Experimental results

Measurements on SrCu3Fe4O12 (cubic AA'3B4O12-type perovskite, Im-3, 40 atoms per cell) yield a cell volume of 396.9 Å³.